HSE06+BSE gives OsO4 (space group I-42m) (at 4 GPa) an energy of the lowest bright exciton of 3.180 eV.